DFT results

HfTaV2C4 (space group Cmmm) / SevenNet-l3i5 (machine-learned potential) / unit cell volume (16 atoms): 170.8 Å³
tetragonal RhLaSi3 (space group I4mm, No. 107) / PBE / conventional cell volume: 182.8 Å³ / number of atoms in the cell: 10 / volume per atom: 18.28 Å³
trigonal NbTaSrBa3Se9 (space group P3m1, No. 156) / PBEsol / cell volume: 457.4 Å³ / number of atoms in the cell: 15 / volume per atom: 30.49 Å³
monoclinic CaBa2GeTe4 (space group P2/m, No. 10) / r2SCAN / unit cell volume: 292.8 Å³ / number of formula units Z: 1
Co2Ag3Al3 (space group Cm) / r2SCAN (remark: doubtful) / conventional cell volume: 231.1 Å³ / number of atoms in the cell: 16
monoclinic Ni2K5O6 (space group C2/m, No. 12) / r2SCAN / conventional cell volume (26 atoms): 482.0 Å³
tetragonal GaCa2PN4 (space group I-4, No. 82) / r2SCAN / volume of the unit cell: 198.1 Å³ / number of formula units Z: 2
WMo3Ru4 (space group P-6m2) / r2SCAN / cell volume V (8 atoms): 117.1 Å³
rhombohedral Cd3Ag3Y2 (space group R3m, No. 160) / r2SCAN / volume of the unit cell (hexagonal axes, Z = 3): 510.7 Å³ / volume per atom: 21.28 Å³
tetragonal NbBiK2O6 (space group P4/mmm, No. 123) / PBEsol / unit cell volume (10 atoms): 136.5 Å³
Tl2Ge2SiO5 (space group C2) / HSE06 / unit cell volume (20 atoms): 392.2 Å³
B1 YTe / r2SCAN / cell volume (8 atoms): 234.3 Å³ / volume per atom: 29.29 Å³